Computed values

formula  space group  method  remark  result
Sn7Ge7Si2  P3m1  SOGGA  -  unit-cell volume 432.7 Å³; number of atoms in the cell 16
K3AgCl4  Cmmm  DFT-r2SCAN  -  unit-cell volume 450.5 Å³; number of atoms in the cell 16
Ba-Sr-In compound BaSr2In  #139  DFT-PBEsol  -  unit-cell volume 706.0 Å³; number of atoms in the cell 16
Al1 As4 B1 Ga4 N2  #8  r²SCAN+D3(BJ)-ATM  -  unit-cell volume 410.2 Å³; number of atoms in the cell 24
LiSrP  Cmcm  optB88-vdW  -  unit-cell volume (12 atoms) 266.8 Å³
MgMnO2  P4/mmm  PET-OMat-S (machine-learned potential)  not the ground state  unit-cell volume (Z = 1) 42.78 Å³; volume per atom 10.70 Å³
Al2 As2 Ca3 P2  #15  DFT-r2SCAN  -  unit-cell volume (36 atoms) 832.0 Å³
HgZnSe2  R3m  DFT (LDA)  -  unit-cell volume (hexagonal axes) 582.6 Å³; number of formula units Z 6
ZrPtSi  Pnma  DFT-r2SCAN  -  unit-cell volume (12 atoms) 196.2 Å³
Ge3 O8 Si1  #3  DFT-PBEsol  -  unit-cell volume 106.1 Å³; number of atoms in the cell 12
In1 P2 Se6 Tl1  #2  MS2  -  unit-cell volume (20 atoms) 564.2 Å³
Br3 Cl1 Li8 O2  #38  MACE-MPA-0 (machine-learned potential)  -  unit-cell volume 426.0 Å³; number of formula units Z 2; volume per atom 15.21 Å³
Al6 Cd4 Fe4 Mn1 S20  #121  DFT-r2SCAN  -  unit-cell volume (Z = 2) 1548 Å³
chromium nitride (CrN)  #194  PET-OMat-S (machine-learned potential)  -  unit-cell volume (8 atoms) 64.76 Å³
rubidium cobalt uranium sulfide (RbCoUS3)  #63  DFT-r2SCAN  -  unit-cell volume 602.2 Å³; number of formula units Z 4; volume per atom 25.09 Å³
W-Re compound W3Re  #166  PET-OMat-S (machine-learned potential)  -  unit-cell volume (hexagonal axes, 12 atoms) 190.8 Å³